Simulation summary

According to vdW-DF3-opt2, tetragonal Na₂Cd₂F₄BrCl (#107) has a unit cell volume (Z = 2) of 400.3 Å³.
At the r2SCAN level, tetragonal Ti₄CrSi₃ (#140) shows a unit cell volume of 465.3 Å³, a number of formula units Z of 4 and a volume per atom of 14.54 Å³.
According to PBEsol, monoclinic Si₄C₃Ge (#8) has a volume of the conventional unit cell of 199.2 Å³ and a number of formula units Z of 2.
At the HSE06 level, monoclinic AgCuGa₂S₂Te₂ (#5) shows a unit-cell volume (16 atoms) of 392.0 Å³.
At the SevenNet-l3i5 (machine-learned potential) level, orthorhombic La₃PAs₂ (#71) shows a conventional cell volume of 348.2 Å³, a number of formula units Z of 2 and a volume per atom of 29.02 Å³.
According to r2SCAN-L, tetragonal YCuP₂ (#119) has a unit cell volume (Z = 2) of 141.3 Å³ and a volume per atom of 17.66 Å³.
According to r2SCAN, orthorhombic Y₂CuS (#63) has a cell volume of 344.8 Å³, a number of formula units Z of 4 and a volume per atom of 21.55 Å³.
According to PBEsol, hexagonal BTaC₂ (#186) has a cell volume of 82.28 Å³ and a number of formula units Z of 2.
At the SG4 level, monoclinic Ca₄AgPd₃Zn₂ (#5) shows a unit-cell volume of 428.5 Å³ and a number of atoms in the cell of 20.
According to HSE06, VPdSi (P63/mmc) has a conventional cell volume (Z = 2) of 85.11 Å³.
At the r2SCAN level, monoclinic BeZn₃Te₄ (#6) shows a unit-cell volume of 216.3 Å³, a number of atoms in the cell of 8 and a volume per atom of 27.04 Å³.
At the r2SCAN level, CuMnS2 (R3m) shows a cell volume (hexagonal axes) of 226.9 Å³ and a number of atoms in the cell of 12.
According to r2SCAN, orthorhombic Cu₂HgGeSe₃Te (#38) has a unit cell volume (32 atoms) of 787.1 Å³.
According to r2SCAN+U, triclinic (H₃O)K₂UO₂(C₂O₄)₂(HSeO₃)·H₂O (#2) has a volume of the unit cell of 757.5 Å³ and a number of formula units Z of 2.
At the PBE level, tetragonal Hg₂MgSeTe₂ (#119) shows a volume of the unit cell (Z = 2) of 407.0 Å³.
At the MACE-MPA-0 (machine-learned potential) level, tetragonal PbTi₂GeO₆ (#99) shows a volume of the conventional unit cell (10 atoms) of 141.9 Å³.
According to PET-OMAD-S (machine-learned potential), HfWO5 (Cm) has a unit cell volume (Z = 2) of 197.5 Å³ and a volume per atom of 14.10 Å³.
According to r2SCAN+rVV10, rhombohedral Bi₄AuTe₃ (#166) has a volume of the unit cell (hexagonal axes, 24 atoms) of 765.6 Å³ and a volume per atom of 31.90 Å³.
According to r2SCAN+U, monoclinic Li₄Fe₃RuO₈ (#6) has a volume of the conventional unit cell of 144.2 Å³ and a number of formula units Z of 1.
According to PBEsol, tetragonal ZnPb₄SSe₄ (#87) has a volume of the conventional unit cell (Z = 2) of 519.6 Å³.
According to PBE, wurtzite BN has a unit cell volume of 23.81 Å³ and a number of atoms in the cell of 4.
According to r2SCAN, monoclinic LaPr₁₅I₁₆O₈₀ (#5) has a unit-cell volume of 3349 Å³ and a number of formula units Z of 2.
At the SCAN+rVV10 level, hexagonal Ti₃AuN (#194) shows a conventional cell volume (10 atoms) of 137.3 Å³.
According to revPBE+D3, Cr5Si3 (I4/mcm) has a volume of the conventional unit cell (Z = 4) of 359.0 Å³.
According to PBEsol, trigonal In₂GaAs₂Sb (#156) has a unit cell volume (12 atoms) of 341.6 Å³.
At the r2SCAN+rVV10 level, LaPtNi4 (Cmmm) shows a cell volume V (Z = 2) of 176.4 Å³ and a volume per atom of 14.70 Å³.
At the r2SCAN level, orthorhombic InGa₆As₅P₂ (#44) shows a unit cell volume (Z = 2) of 639.0 Å³.
According to PBEsol, Zn2Mn3O8 (C2/m) has a unit-cell volume of 262.7 Å³, a number of atoms in the cell of 26 and a volume per atom of 10.11 Å³.
According to AM05, cubic Cs₂WBr₆ (#225) (remark: doubtful: a missing or small moment may come from starting with too little spin, or none) has a cell volume V of 1187 Å³ and a number of atoms in the cell of 36.
According to PBEsol, trigonal AgZnGa (#156) has a conventional cell volume of 47.73 Å³ and a number of formula units Z of 1.
At the SevenNet-0 (machine-learned potential) level, orthorhombic Hf₃VN (#63) shows a unit cell volume of 333.4 Å³, a number of formula units Z of 4 and a volume per atom of 16.67 Å³.
According to r2SCAN, monoclinic BaHgGe₂O₆ (#14) has a conventional cell volume (Z = 4) of 630.8 Å³ and a volume per atom of 15.77 Å³.